DFT results

trirutile lithium hexafluorogermanate / r2SCAN + SOC / valence spin splitting: 0.00 meV / valence spin splitting coefficient α: 0.00 eV Å / conduction spin splitting: 0.00 meV / conduction spin splitting coefficient α: 0.00 eV Å
LiTl2RhBr6 [P-3m1] / r2SCAN + SOC / valence spin splitting: 0.00 meV / valence spin splitting coefficient α: 0.00 eV Å / conduction spin splitting: 0.00 meV / conduction spin splitting coefficient α: 0.00 eV Å
strontium astatide (SrAt2) [P-3m1] / r2SCAN + SOC / valence spin splitting: 0.00 meV / valence spin splitting coefficient α: 0.00 eV Å / conduction spin splitting: 0.00 meV / conduction spin splitting coefficient α: 0.00 eV Å
Sr6N2Te3 [I4/mmm] / r2SCAN + SOC / valence spin splitting: 0.00 meV / valence spin splitting coefficient α: 0.00 eV Å / conduction spin splitting: 0.00 meV / conduction spin splitting coefficient α: 0.00 eV Å